Compound & Space group & Method & CIE L* & Color coordinate a* & b* (CIELAB color) & C* \\
\hline
IrRh₂W & #40 & DFT-r2SCAN & 83 & 0.00 & -2 & 2 \\
Ag₃Au₄Ga & #139 & DFT-r2SCAN & 88 & 0.00 & 15 & 15 \\